At the r2SCAN level, SrMnOS (Cmc21) shows an elastic modulus c44 of 21.7 GPa, an elastic modulus c55 of 22.2 GPa and an elastic modulus c66 of 41.8 GPa. According to PBEsol, ZnBeSe2 (No. 33) (external pressure of 6 GPa) has a lowest Γ-point phonon frequency excluding acoustic modes (imaginary reported as negative) of 60.32 cm^-1, a mean high-frequency relative permittivity of 6.743 and a direction-averaged n(0) of 2.597. According to r2SCAN+rVV10, zinc telluride (100) [F-43m] grown on aluminum antimonide (100) [F-43m], lattice match 2 has a closest approach of atoms across the junction of 2.58 Å. At the DD-r2SCANH level, AuScSr2O6 (No. 225) shows a calculated lowest direct bandgap of 3.377 eV.